Simulation summary

Formula, Space group, Case, Theory, Remark, Result, lab value
VPd5Cu4 intermetallic, Pmma, -, r2SCAN, elastically unstable, mass density 10.3 g cm⁻³, -
Sn2PO4Cl, P-1, -, r2SCAN+rVV10, -, mass density 4.23 g cm⁻³; E_compound − E_competing phases 7 meV per atom; E_coh per atom 4.78 eV per atom, -
γ-MoC, -, -, r2SCAN, -, mass density 8.63 g cm⁻³; E_compound − E_competing phases -47 meV per atom; N(E_F) 0.194 per eV per atom, "density = 8.774 g/cm³ (WC type, 298 K, theoretical, from lattice constants)"
silver zirconium telluride (Ag4ZrTe4), I-42m, -, r2SCAN, -, mass density 6.269 g cm⁻³; mean nearest-neighbor separation 2.780 angstrom; unit-cell edge length a 6.489 angstrom; lattice constant c 13.00 angstrom; average distance from the Zr site to its 4 nearest neighbors 2.795 angstrom, -
lanthanum copper telluride (LaCuTe2), P2/m, -, r2SCAN+rVV10, -, mass density 6.28 g cm⁻³; E_compound − E_competing phases 100 meV per atom; E_coh per atom 4.45 eV per atom, -
yttrium osmium iodide (Y2OsI2), R-3m, -, r2SCAN+rVV10, -, mass density 6.67 g cm⁻³; E_compound − E_competing phases 294 meV per atom; E_coh per atom 4.77 eV per atom; N(E_F) 0.23 per eV per atom, -
tin sulfide (SnS2), Pnnm, -, r2SCAN, -, mass density 3.850 g cm⁻³; mean nearest-neighbor separation 2.357 angstrom; unit-cell edge length a 5.315 angstrom; unit-cell edge length b 7.012 angstrom; lattice constant c 4.231 angstrom; average distance from the Sn site to its 6 nearest neighbors 2.917 angstrom, "SnS2 (berndtite, P-3m1): density = 4.5 g/cm³ (synthetic)"
calcium silver gold nitride (Ca4AgAuN2), C2/m, 2 + 2 superlattice, r2SCAN, -, mass density 5.115 g cm⁻³; mean nearest-neighbor separation 2.509 angstrom; unit-cell edge length a 18.27 angstrom; unit-cell edge length b 3.566 angstrom; lattice constant c 9.834 angstrom; cell angle beta (conventional cell) 90.03 °, -
amorphous ZTO (Zn:Sn = 65:35), -, -, r2SCAN+rVV10, a learned potential made the glass, ρ 6.083 g cm⁻³; E 107.299 GPa; mean cation coordination number 4.848; average bond distance 2.022 angstrom; E_form -1.648 eV per atom, -
gold yttrium oxide (AuYO2), R-3m, -, PBEsol, -, mass density 8.162 g cm⁻³; mean nearest-neighbor separation 2.071 angstrom; unit-cell edge length a 3.533 angstrom; lattice constant c 17.95 angstrom; average distance from the Y site to its 6 nearest neighbors 2.265 angstrom, -
indium aluminum selenide (InAlSe2), P-1, -, r2SCAN+rVV10, -, mass density 4.65 g cm⁻³, -
magnesium tungsten phosphide (Mg3WP4), Pca2_1, -, r2SCAN+rVV10, -, mass density 4.57 g cm⁻³; E_compound − E_competing phases 183 meV per atom; E_coh per atom 3.99 eV per atom, -
lead oxide (Pb3O4), P2_1/c, -, rVV10, -, mass density 8.544 g cm⁻³; mean nearest-neighbor separation 2.228 angstrom; unit-cell edge length a 8.353 angstrom; unit-cell edge length b 5.325 angstrom; lattice constant c 6.041 angstrom; cell angle beta (conventional cell) 97.37 °, "Pb3O4 (minium, tetragonal, P42/mbc): density = 8.9 g/cm³"
"amorphous indium tin zinc gallium oxide (Sn/(In+Sn+Zn+Ga) = 0.25, Zn/(In+Sn+Zn+Ga) = 0.14, Ga/(In+Sn+Zn+Ga) = 0.05)", -, -, r2SCAN+rVV10, a learned potential made the glass, ρ 6.596 g cm⁻³; E 108.474 GPa; mean cation coordination number 5.517; average bond distance 2.108 angstrom; E_form -1.767 eV per atom, -
Pt7GeSi6, P4/mmm, -, PBEsol, -, mass density 13.12 g cm⁻³; mean nearest-neighbor separation 2.603 angstrom; unit-cell edge length a 3.045 angstrom; lattice constant c 21.94 angstrom; average distance from the Pt site to the atoms in its nearest-neighbour shell 2.722 angstrom, -
barium mercury iodide (Ba2HgI6), P2_1/c, -, r2SCAN+rVV10, -, mass density 5.58 g cm⁻³; E_compound − E_competing phases 14 meV per atom; E_coh per atom 3.04 eV per atom, -
Sr23GeNb4O32, Cm, -, r2SCAN, -, mass density 4.73 g cm⁻³; E_compound − E_competing phases 68 meV per atom; E_coh per atom 5.64 eV per atom, -
InPb2Bi intermetallic, I4/mmm, -, r2SCAN, -, mass density 10.01 g cm⁻³; E_compound − E_competing phases 80 meV per atom; E_coh per atom 2.54 eV per atom; N(E_F) 0.41 per eV per atom, -
MgSeO4, Cmcm, -, r2SCAN+rVV10, -, mass density 3.91 g cm⁻³; E_compound − E_competing phases -75 meV per atom; E_coh per atom 4.25 eV per atom, -
Cu3Au-type Ni3Mn, -, -2% uniaxial strain along [001], r2SCAN, -, mass density 8.633 g cm⁻³; mean nearest-neighbor separation 2.493 angstrom; shortest Ni nearest-neighbour distance 2.493 angstrom; maximum first-shell Ni–neighbour separation r_max 2.528 angstrom; average Poisson strain 0.756 %, -
sulvanite NbCu3Te4, P-43m, -, r2SCAN, -, mass density 6.23 g cm⁻³; E_coh per atom 3.76 eV per atom, -
magnesium aluminum oxide (Mg5Al6O14), Pmma, -, PBEsol, -, mass density 3.54 g cm⁻³; E_compound − E_competing phases 53 meV per atom, -
Sc6Ge7Br, Cmcm, -, r2SCAN+rVV10, -, mass density 5.30 g cm⁻³; E_compound − E_competing phases 34 meV per atom; E_coh per atom 4.84 eV per atom; N(E_F) 0.39 per eV per atom, -
aluminum chromium tungsten oxide (AlCrW2O8), P2/c, -, r2SCAN+U, -, mass density 7.74 g cm⁻³; E_compound − E_competing phases 48 meV per atom, -